Simulation summary

We ran r²SCAN+D3(BJ) on ZrSnPt2S2Se6 (space group Pm) (1 + 1 superlattice) and found that its average distance from Sn to its 6 nearest neighbors is 2.639 Å and its average distance from Zr to its 6 nearest neighbors is 2.661 Å.